First-principles data

LDA gives Zn3Al5 (Cmmm, no. 65) a cell volume V (Z = 2) of 241.1 Å³ and a volume per atom of 15.07 Å³.
GGA-PBEsol gives CaCdSn (P-62m) a conventional cell volume of 230.9 Å³ and a number of formula units Z of 3.
r²SCAN predicts that half-Heusler MnPtSn (F-43m) has a cell volume V (Z = 4) of 239.0 Å³.
rigid-ion Morse (force field) gives Mg2Zn3O5 (C2/m, no. 12) a unit cell volume (20 atoms) of 184.8 Å³.
r²SCAN+U predicts that cubic perovskite lead manganite has a cell volume of 57.15 Å³ and a number of formula units Z of 1.
r²SCAN gives BeZn2P2 (I41/amd, no. 141) a conventional cell volume of 1320 Å³ and a number of formula units Z of 16.
PET-OMat-S+D3(BJ) (machine-learned potential) predicts that PbZnI4 (P3m1, no. 156) has a unit cell volume (6 atoms) of 214.9 Å³ and a volume per atom of 35.82 Å³.
r²SCAN predicts that Hf6CrMn3Ga2N2 (R-3m) has a unit-cell volume (hexagonal axes, Z = 6) of 1311 Å³.
PET-OMat-S (machine-learned potential) predicts that Al3P2Sb (I-4m2) has a unit cell volume (Z = 2) of 284.0 Å³.
HSE predicts that ZnBeSi2N4 (Pc, no. 7) has a conventional cell volume (16 atoms) of 148.5 Å³.
rev-vdW-DF2 gives SnSiSe4 (I-4, no. 82) a conventional cell volume (12 atoms) of 345.0 Å³.
PET-MAD-S 1.6 (machine-learned potential) gives HfWMoC2 (R3m, no. 160) a cell volume V (hexagonal axes, 15 atoms) of 187.0 Å³.